DFT results

crystal, symmetry, method, remark, result
TiNi₂Al₅, I4/mmm, r2SCAN, -, volume of the unit cell (Z = 2) 218.6 Å³; volume per atom 13.67 Å³
V2RuSi, P4122, r2SCAN, -, unit-cell volume 203.8 Å³; number of atoms in the cell 16
ZnPb₄Se₄S₄, R3m, PBE, -, "cell volume (hexagonal axes, Z = 3) 1105 Å³"
HfTaN₂, P6̄m2, PET-OMAD-S (machine-learned potential), -, cell volume V (Z = 1) 43.41 Å³
TiIrGe, Pnma, PBEsol, -, unit cell volume (Z = 4) 180.0 Å³
B₂NP, Cm, r2SCAN+D3(BJ), -, unit cell volume (8 atoms) 76.76 Å³
Ca₂TiMnO₆, P4/mmm, PET-OMat-S (machine-learned potential), not the ground state, unit cell volume 113.7 Å³; number of atoms in the cell 10; volume per atom 11.37 Å³
TaWO₄, Cmmm, PBE, -, unit cell volume 140.0 Å³; number of atoms in the cell 12